{"compound": "Bi₆MoO₉Cl₆", "space_group": "C2/m, monoclinic", "method": "r2SCAN+D4", "unit cell volume [Å³]": 1579, "number of formula units Z": 4}
{"compound": "vanadium(III) fluoride (VF₃)", "space_group": "R-3c, rhombohedral", "method": "r2SCAN meta-GGA", "cell volume V (hexagonal axes, 24 atoms) [Å³]": 300.7, "volume per atom [Å³]": 12.53}
{"compound": "Fr₂MoAgCl₆", "space_group": "Fm-3m, cubic", "method": "HSE06 hybrid DFT", "volume of the conventional unit cell [Å³]": 1173, "number of atoms in the cell": 40}
{"compound": "LuZnGaO₄", "space_group": "P2/m, monoclinic", "method": "r2SCAN meta-GGA", "cell volume (14 atoms) [Å³]": 167.0}